Simulation summary

Calculations on F₆InNaSn [No. 149] with PET-MAD-S 1.6 (machine-learned potential) yield a Hill shear modulus of 6.35 GPa, a Young's modulus (Voigt–Reuss–Hill average) of 17.54 GPa, a single-crystal elastic constant C11 of 40.19 GPa, a single-crystal elastic constant C12 of 28.39 GPa, a single-crystal elastic constant C13 of 18.24 GPa and a single-crystal elastic constant C33 of 25.53 GPa.

With GGA-PBEsol, we obtain for BaBi₂S₆ [No. 162] a Hill shear modulus of 7.03 GPa, a Young's modulus (Voigt–Reuss–Hill average) of 19.74 GPa, a single-crystal elastic constant C11 of 59.88 GPa, a single-crystal elastic constant C12 of 45.67 GPa, a single-crystal elastic constant C13 of 24.39 GPa and a single-crystal elastic constant C33 of 32.74 GPa.